First-principles data

compound & space group & functional & remark & result \\
\hline
Nb1 Pd2 Pt5 & I4/mmm & r2SCAN meta-GGA & - & cell volume V (16 atoms) 246.6 Å³ \\
Au2 Si3 Y2 & Cmcm & r2SCAN meta-GGA & - & cell volume V (28 atoms) 533.1 Å³; volume per atom 19.04 Å³ \\
Nb2 Pd3 Se8 & Pbam & r2SCAN meta-GGA & - & cell volume V (26 atoms) 609.4 Å³; volume per atom 23.44 Å³ \\
Hf2 Ni2 Si3 Ta1 & Cm & SevenNet-0 (machine-learned potential) & - & cell volume V (32 atoms) 473.5 Å³ \\
La2YScO6 & P1 & r2SCAN meta-GGA & - & cell volume V (20 atoms) 313.5 Å³; volume per atom 15.68 Å³ \\
Mg1 S5 Se1 Zn5 & Cm & DFT-LDA & - & cell volume V (24 atoms) 474.3 Å³ \\
F6 Hg2 O1 Zn2 & Fd-3m & r2SCAN meta-GGA & - & cell volume V 1133 Å³; number of formula units Z 8 \\
Bi1 Li6 Sb1 & P4/mmm & PET-OMAD-S (machine-learned potential) & - & cell volume V (Z = 1) 141.6 Å³ \\
Ba2 Cu1 I1 O2 & R-3m & PET-OMAD-S (machine-learned potential) & - & cell volume V (hexagonal axes, 18 atoms) 487.1 Å³; volume per atom 27.06 Å³ \\
Cd3 Hg1 Se1 Te3 & Cm & r2SCAN+rVV10 & - & cell volume V (16 atoms) 529.1 Å³ \\
B2 Fe1 In1 O6 & R-3 & DFT (PBEsol) & not the ground state & cell volume V (hexagonal axes, 30 atoms) 291.3 Å³ \\
Nb6Pt7 & R-3m & r2SCAN meta-GGA & - & cell volume V (hexagonal axes) 649.6 Å³; number of atoms in the cell 39 \\
Ca1 Co1 Ge2 Ni1 & I-4m2 & PET-OMat-S (machine-learned potential) & - & cell volume V (Z = 2) 165.5 Å³ \\
Ni & Fm-3m & r2SCAN meta-GGA & - & cell volume V (4 atoms) 42.19 Å³; volume per atom 10.55 Å³ \\
Ga4 Rh1 Ru2 Sc1 & R-3m & r2SCAN meta-GGA & - & cell volume V (hexagonal axes, Z = 3) 347.5 Å³ \\
CaGaSi & P63/mmc & r2SCAN meta-GGA & - & cell volume V (6 atoms) 128.3 Å³; volume per atom 21.39 Å³ \\
C5F3BrOS & P21/c & HSE06+D3 & - & cell volume V 743.7 Å³; number of formula units Z 4 \\
Nb1 S1 Se1 & P3m1 & r2SCAN+D3(BJ) & - & cell volume V 246.1 Å³; number of atoms in the cell 12 \\
Pb1 Rh6 Sn1 & Cmmm & HSE12 & - & cell volume V 242.5 Å³; number of formula units Z 2 \\
LaSeI & Pnma & r2SCAN meta-GGA & doubtful: the result may have an error that comes from the set-up or the analysis & cell volume V (Z = 4) 509.2 Å³; volume per atom 42.43 Å³ \\
Bi1 Br1 Cd1 O2 & P21/m & MACE-MPA-0 (machine-learned potential) & - & cell volume V 217.5 Å³; number of atoms in the cell 10 \\
orthorhombic PdSn & - & HSE06 hybrid DFT & - & cell volume V (Z = 4) 154.1 Å³; volume per atom 19.27 Å³ \\
rucklidgeite (PbBi2Te4) & R-3m & r2SCAN+rVV10 & - & cell volume V (hexagonal axes, Z = 3) 727.0 Å³ \\
Al1 O1 Sc3 & Pm-3m & DFT-LDA & - & cell volume V 79.38 Å³; number of atoms in the cell 5 \\
Hg3 S4 Zn1 & Amm2 & DFT (PBEsol) & - & cell volume V (16 atoms) 381.3 Å³ \\
Ag3 Ni1 & P4/mmm & HSE06 hybrid DFT & - & cell volume V (Z = 1) 63.15 Å³ \\
Mg1 O3 V2 & P63/mcm & r2SCAN+U & - & cell volume V (12 atoms) 117.7 Å³ \\
As1 Sc2 Te1 & R-3m & r2SCAN meta-GGA & - & cell volume V (hexagonal axes, 12 atoms) 275.3 Å³; volume per atom 22.94 Å³ \\
Al1 In1 O3 & Pm-3m & WC & - & cell volume V 49.91 Å³; number of formula units Z 1 \\
Sc4N & P2/m & r2SCAN meta-GGA & - & cell volume V (5 atoms) 98.70 Å³ \\
hexagonal diamond Si & P63/mmc & r2SCAN meta-GGA & - & cell volume V (4 atoms) 80.66 Å³; volume per atom 20.16 Å³ \\
PbSn5Se6 & C2/m & HSE06 hybrid DFT & - & cell volume V 657.6 Å³; number of formula units Z 2 \\